Simulation summary

Formula & Symmetry & Functional & Phonon free energy F$_{ph}$(50 K) [meV per atom] & Phonon free energy F$_{ph}$(100 K) [meV per atom] & Phonon free energy F$_{ph}$(200 K) [meV per atom] & Phonon free energy F$_{ph}$(298 K) [meV per atom] & Phonon free energy F$_{ph}$(600 K) [meV per atom] & Phonon free energy F$_{ph}$(1000 K) [meV per atom] \\
\hline
C$_{2}$H$_{8}$Br$_{3}$CuNO & P-1 & r2SCAN+rVV10 & 198 & 195 & 184 & 167 & 94 & -42 \\
Ba$_{2}$CaTe$_{3}$ & P-3m1 & r2SCAN+rVV10 & 16 & 8 & -22 & -65 & -241 & -533 \\